Simulation summary

HSE06, with r2SCAN's spin-orbit correction predicts that orthorhombic SrCuScTe3 in Cmcm, No. 63 has a theoretical energy gap of the photodiode's absorbing layer of 0.76 eV.